Calculated properties

Q: What does optB88-vdW give for tetragonal LuScTe (space group P4/nmm)?
A: The conventional cell volume (6 atoms) is 145.2 Å³.

Task: estimate the PBEsol result for orthorhombic MgNiAg4Si2S8 (space group Amm2).
Answer: unit cell volume 638.9 Å³ and number of formula units Z 2